ScInCl6 (C2) was studied in r2SCAN+rVV10, where its energy above the ground-state hull equals 12 meV/atom, its cohesive energy (E_coh) equals 3.82 eV per atom and its density equals 2.96 g cm⁻³.

Within DFT-r2SCAN, Y5GaS5 (C2/m) is found to have a DOS at E_F of 0.13 per eV per atom.

Within r2SCAN+rVV10, Cl1 Cu1 F4 (P2/c) is found to have a V_zz at the Cu nucleus of 1.22 ×10²¹ V/m², an asymmetry parameter of the electric field gradient at Cu of 0.37, a Cu NQCC (absolute value) of 6.47 MHz, a highest-frequency Cu NQR line of 3.31 MHz, a V_zz at the Cl nucleus of 76.6 ×10²¹ V/m² and an asymmetry parameter of the electric field gradient at Cl of 0.11.

B4 Ca1 W1 (P6/mmm) was studied in DFT-r2SCAN, where its width of the energy range where the principal components of Re ε differ in sign equals 0.00 eV and its average interband dielectric loss factor ε″ over the 800–2500 nm band equals 31.

Bi1 In1 Sn4 (C2/m) was studied in DFT-r2SCAN, where its ΔH_f equals 0.19 eV per atom.

Within DFT-PBEsol, Ca8 Rh1 (Fm3̄m) (remark: without LO-TO splitting) is found to have an ω_max(Γ) of 217 cm^-1.

Within DFT-HSE06, a vacant O site in La2 O5 S2 Ti2 (I4/mmm) (8g site at (0, 0.5, 0.09)) (remark: further charges may be stable; By its imaginary polar vibration the perfect crystal would distort at 0 K, and these numbers are for the undistorted form) is found to have a transition level ε(+2/+1) measured from the VBM of 1.65 eV and a transition level ε(+2/+1) measured down from the CBM of 0.42 eV.

Ca2 O1 P2 Sr2 (I4/mmm) was studied in r2SCAN with spin–orbit coupling, where its r²SCAN bandgap including SOC equals 1.48 eV.

Within DFT-r2SCAN, thermessaite (K₂Al(SO₄)F₃) (temperature: 300 K) is found to have a frequency at which the normalised accumulated lattice thermal conductivity reaches 50% of 77 cm^-1 and a frequency at which the normalised accumulated lattice thermal conductivity reaches 90% of 480 cm^-1.

Ca1 Cd1 F6 Hg1 (P4₂nm) was studied in DFT-r2SCAN, where its ΔH_f equals -2.72 eV per atom.

N2 Ti3 Zn1 (P6₃/mmc) was studied in DFT-r2SCAN, where its shear modulus μ equals 118 GPa and its Young's modulus (Y) equals 289 GPa.

Within HSE06 with spin–orbit coupling, mobile electrons in LaP₂ (lanthanum diphosphide) (Cc) is found to have a (S²σ/τ)_max at T = 300 K of 3.4 ×10¹⁰ W/(m K² s), a (S²σ/τ)_max at T = 600 K of 10 ×10¹⁰ W/(m K² s) and a (S²σ/τ)_max at T = 900 K of 17 ×10¹⁰ W/(m K² s).

F1 Mg6 N1 Si2 (Fm3̄m) was studied in PET-MAD-S 1.6 (machine-learned potential), where its polycrystalline longitudinal sound velocity equals 7.600 km s⁻¹, its shear sound speed (polycrystalline) equals 4.478 km s⁻¹ and its θ_D from elastic constants equals 595.5 K.

Within DFT-r2SCAN, Cu1 Si1 Y1 (P6₃/mmc) is found to have a number of 4d electrons per yttrium atom in filled states of 2.1, a mean energy of the filled yttrium 4d states measured from the Fermi level of -2.71 eV, a number of 3d electrons per copper atom in filled states of 9.7, a mean energy of the filled copper 3d states measured from the Fermi level of -3.64 eV, a number of 3p electrons per silicon atom in filled states of 3.5 and a mean energy of the filled silicon 3p states measured from the Fermi level of -2.64 eV.

Within DFT-HSE06, interstitial Ta in 4H-SiC (P63mc) is found to have a transition level ε(+4/+3) measured from the VBM of 0.25 eV, a transition level ε(+4/+3) measured down from the CBM of 2.89 eV, a transition level ε(+3/+2) measured from the VBM of 1.11 eV, a transition level ε(+3/+2) measured down from the CBM of 2.03 eV, a transition level ε(+2/+1) measured from the VBM of 1.67 eV and a transition level ε(+2/+1) measured down from the CBM of 1.47 eV.

Within HSE06+D3, F12 S2 Si1 (R3̄) is found to have a calculated smallest direct band-gap energy E_g,dir of 7.55 eV, a density of 2.38 g cm⁻³ and a formation energy with respect to competing phases of 42 meV/atom.

Within DFT-r2SCAN, V7Co (I4/mmm) (remark: metallic, and in good metals electrons carry most of the heat) is found to have a speed of longitudinal sound waves of 6.04 km s⁻¹, a transverse elastic wave velocity v_t of 3.01 km s⁻¹, an average sound velocity of 3.38 km s⁻¹, a Debye temperature θ_D of 430 K and a κ_ph,min of 1.2 W/mK.

the Al₀.₅₆₂₅Ga₀.₄₃₇₅As₀.₃₁₂₅Sb₀.₆₈₇₅/GaSb heterojunction, coherently strained to (001)-oriented GaSb was studied in HSE06 with spin–orbit coupling, where its valence band discontinuity ΔE_v (positive if higher in the first layer) equals -0.316 eV, its calculated E_g(first layer) equals 1.063 eV and its calculated E_g(second layer) equals 0.589 eV.

Within DFT-r2SCAN, Mo1 Zn1 Zr2 (P4/mmm) is found to have a ΔH_f of -0.18 eV per atom.

Within DFT-r2SCAN, rhombohedral lanthanum ferrite (-1% [0001] uniaxial strain) is found to have an average Poisson strain of 0.215 %.

Within HSE06, with the vacuum from r2SCAN+rVV10, the (0001) surface plane of Cl4 Ga1 I5 Sn3 (P3̄) is found to have a surface ionization energy (HSE06) of 7.76 eV and an EA (HSE06, most stable surface) of 5.08 eV.

CrNb2O6 (C2/c) (at 300 K) was studied in r2SCAN+U, where its phonon thermal conductivity equals 5.4 W/mK, its lattice thermal conductivity without isotope scattering equals 5.4 W/mK, its lattice thermal conductivity including grain-boundary scattering (100 nm grains) equals 4.0 W/mK, its lattice thermal diffusivity α_L equals 2.3 mm²/s, its ρc_v equals 2.39 MJ/(m³ K) and its heat-capacity-weighted anharmonic linewidth (% of frequency) equals 1.9.

Nb2IrS6 (C2/m) was studied in rMS-RPBEl, where its average DOS within approximately ±0.2 eV of the Fermi level equals 0.155 states/eV per atom.

Ca2 O9 Rb2 Si3 (Pc) was studied in DFT-r2SCAN (remark: signs depend on the cell's orientation), where its electronic part of the linear electro-optic coefficient r23 equals 0.50 pm/V, its electronic part of the linear electro-optic coefficient r33 equals -0.32 pm/V, its electronic part of the linear electro-optic coefficient r42 equals 0.50 pm/V, its electronic part of the linear electro-optic coefficient r21 equals 0.00 pm/V, its electronic part of the linear electro-optic coefficient r51 equals -0.10 pm/V and its electronic part of the linear electro-optic coefficient r53 equals -0.08 pm/V.